r2SCAN meta-GGA gives orthorhombic Al5 Fe1 Rh6 [Cmmm, No. 65] a bulk elastic modulus of 215 GPa.
r2SCAN meta-GGA gives orthorhombic Mo1 N2 Y1 [Pnma, No. 62] a bulk elastic modulus of 225 GPa.
r2SCAN+U predicts that trigonal Bi1 Fe1 Ir1 O6 [P-31c, No. 163] has a bulk elastic modulus of 166 GPa.
r2SCAN meta-GGA predicts that orthorhombic Al1 Ga3 Sc2 [Fmmm, No. 69] has a bulk elastic modulus of 90 GPa.